DFT results

orthorhombic RbTiCl$_{5}$ (No. 44); r2SCAN+rVV10; E$_{hull}$: 107 meV/atom; energy of cohesion: 3.74 eV per atom; density: 2.12 g/cm³
tetragonal MoNi$_{8}$ (No. 139); r²SCAN; Mo local moment: -0.07 μ_B
orthorhombic Ca$_{2}$ZnWN$_{4}$ (No. 31), hole carriers; HSE06 + SOC; Seebeck coefficient α for a doping density of 1e+18/cm³ at 300 K: 739 μV K⁻¹; Seebeck coefficient α for a doping density of 1e+19/cm³ at 300 K: 541 μV K⁻¹; Seebeck coefficient α for a doping density of 1e+20/cm³ at 300 K: 346 μV K⁻¹; Seebeck coefficient α for a doping density of 1e+21/cm³ at 300 K: 169 μV K⁻¹
tetragonal ordered MgSn$_{0.5}$Ge$_{0.5}$P$_{2}$ (No. 82); r²SCAN; EFG tensor eigenvalue V$_{zz}$ for P: -8.88 ×10²¹ V/m²; EFG asymmetry parameter η at the P site: 0.80
trigonal YBiTeO$_{6}$ (No. 163); r²SCAN; VB1–VB2 splitting: 0.85 eV
cubic Ba$_{2}$MgSn (No. 225); HSE; calculated bandgap: 0.00 eV
cubic MnPd$_{2}$Cu (No. 225); r²SCAN; magnetisation μ$_{0M}$: 0.96 T; spin polarization P at the Fermi energy: -10 %
alpha-Al2S3 (P61); r²SCAN; incompressibility: 36 GPa
monoclinic AgHg$_{2}$InS$_{4}$ (No. 8), (010) face, 8.2 Å thin film; HSEsol (remark: doubtful: it includes the strain energy of another functional's geometry); surface energy: 0.30 J m-2
rhombohedral ordered Cd$_{0.5}$Zn$_{0.5}$GeO$_{3}$ (No. 146), temperature: 300, bands: hse06, carriers: electrons, doping: 19; AMSET (r2SCAN's bands fitted to HSE06's, with spin-orbit coupling); n-type Seebeck coefficient S (10¹⁹ cm⁻³, 300 K, AMSET): -102 μV K⁻¹; AMSET power factor at 300 K and optimal electron doping: 3.3 μW/(cm K²); maximum n-type power factor along the best axis at 300 K (AMSET): 3.3 μW/(cm K²); ratio of the maximum n-type power factor along the best axis to the worst-axis power factor at the same carrier concentration (AMSET, 300 K): 1.0; peak dimensionless figure of merit for electron carriers at 300 K with an assumed phonon thermal conductivity κ$_{ph}$: 0.09
monoclinic Ca$_{2}$Fe$_{2}$Ge$_{2}$C (No. 12), (001) face, CaGe-terminated, with Fe beneath; r²SCAN; WF: 3.08 eV
monoclinic Mg$_{2}$HgSe$_{3}$ (No. 9), La-on-Hg substitution; HSE (remark: further charges may be stable); E(+/0) - E$_{VBM}$: 2.17 eV; E$_{CBM}$ - E(+/0): 0.03 eV
hexagonal LiCe$_{4}$OS$_{6}$ (No. 186); HSE; magnitude of the largest Ce magnetic moment within atomic spheres: 0.90 μ_B
monoclinic Fe$_{3}$PdPt$_{3}$Ni$_{2}$ (No. 8); optB88-vdW; electronic density of states near the Fermi level (within about 0.4 eV): 0.923 states/eV per atom; spin polarization near the Fermi level: -45.22 %; largest on-site spin moment: 3.093 μ_B
tetragonal La$_{5}$Ge$_{3}$N (No. 130); GGA-PBEsol; mean atomic volume: 25.9 Å³/atom
monoclinic CaAl$_{2}$O$_{4}$ (monocalcium aluminate) (No. 11); r²SCAN; density: 3.63 g/cm³; energy above the convex hull of competing phases: -11 meV/atom; energy of cohesion: 6.27 eV per atom [measured: CaAl2O4 (P21/c): density = 2.98 g/cm³]
MgZn3Se2Te2 (P3m1); PET-MAD-S 1.6 (machine-learned potential); formation energy from the elements: -0.80 eV per atom
triclinic La$_{4}$Zr$_{3}$O$_{12}$ (No. 1); r²SCAN; E$_{hull}$: 65 meV/atom; energy of cohesion: 7.24 eV per atom; density: 6.07 g/cm³
monoclinic SiPN$_{3}$ (No. 9), evaluated at temperature T = 600 K; r²SCAN; force from third-order IFCs as % of that from second-order IFCs at classical thermal displacements: 15; percent of heat-carrying phonon scattering due to four-phonon processes: 8; tunnelling contribution as a percentage of thermal conductivity: 2
TiSi$_{2}$ (010) (Cmcm) on top of orthorhombic ZrO$_{2}$ (100); r2SCAN+rVV10; closest atomic contact across the interface: 1.93 Å; interfacial dipole shift: -0.19 eV
tetragonal ordered Mg$_{0.5}$Zn$_{0.5}$SnAs$_{2}$ (No. 82), Cu-on-Zn substitution; the study of a defect (r2SCAN+rVV10, along one configuration coordinate); full width at half maximum of the defect emission at 300 K: 0.13 eV
monoclinic LaMoO$_{4}$Br (No. 7); r2SCAN shifted to the HSE06 gap; long-wavelength refractive index: 2.14; optical dielectric constant: 4.59; refractive index at a wavelength of 589 nm: 2.21; optical birefringence (λ → ∞): 0.059; birefringence at a wavelength of 589 nm: 0.068; Abbe coefficient: 23
4H-SiC (P63mc), O on C's site next to a vacancy of C; HSE; pair binding energy (O$_{\mathrm{C}}^{2+}$ + V$_{\mathrm{C}}^{2+}$ -> (O$_{\mathrm{C}}$-V$_{\mathrm{C}}$)$^{4+}$, positive if bound): -1.59 eV; pair binding energy (O$_{\mathrm{C}}^{2+}$ + V$_{\mathrm{C}}^{0}$ -> (O$_{\mathrm{C}}$-V$_{\mathrm{C}}$)$^{2+}$, positive if bound): 1.27 eV; pair binding energy (O$_{\mathrm{C}}^{+}$ + V$_{\mathrm{C}}^{0}$ -> (O$_{\mathrm{C}}$-V$_{\mathrm{C}}$)$^{+}$, positive if bound): 2.10 eV; pair binding energy (O$_{\mathrm{C}}^{0}$ + V$_{\mathrm{C}}^{0}$ -> (O$_{\mathrm{C}}$-V$_{\mathrm{C}}$)$^{0}$, positive if bound): 2.74 eV; pair binding energy (O$_{\mathrm{C}}^{0}$ + V$_{\mathrm{C}}^{-}$ -> (O$_{\mathrm{C}}$-V$_{\mathrm{C}}$)$^{-}$, positive if bound): 2.44 eV
orthorhombic Lu$_{2}$ZrO$_{5}$ (No. 63); r²SCAN; position of the strongest infrared absorption band: 407 cm⁻¹; integrated intensity of the strongest infrared absorption band: 2135 km/mol; combined IR intensity of all vibrational modes: 7404 km/mol; maximum polar LO phonon wavenumber: 775 cm⁻¹
chalcopyrite copper gallium telluride (No. 122), neutral Cu monovacancy, in the copper-rich limit; r2SCAN+rVV10; energy of formation with atoms fixed at their unrelaxed positions: 0.31 eV
cubic Rb$_{2}$NaVBr$_{6}$ (No. 225); r2SCAN+U+rVV10; CBM effective mass: 5.40 mₑ
Pnma NiGe(101) on P63/mcm Sc5Ge3(0001); r2SCAN+rVV10; ideal work of separation: 3.15 J m-2; closest atomic contact across the interface: 2.41 Å; contact potential: 2.56 eV
V2MoGe2Si4 (C2), at 6 GPa; GGA-PBEsol; mean atomic volume: 13.0 Å³/atom
Na2MgMn2O6 (R-3); r2SCAN+U; electron effective mass in the ab plane: 2.1 mₑ
D022 WNi$_{3}$, under an applied pressure of 5 GPa; MACE-MPA-0 (machine-learned potential); min. optical phonon freq. at Γ (imag. as negative): 147.5 cm⁻¹
monoclinic Cu$_{2}$HgSiTe$_{3}$Se (No. 8), Al-on-Si substitution; r2SCAN+rVV10 with HSE06 band edges; E(0/-) - E$_{VBM}$: 0.02 eV; E$_{CBM}$ - E(0/-): 0.68 eV
Er3Si5 on Ge(111); r²SCAN; interface energy per unit area: -0.10 J m-2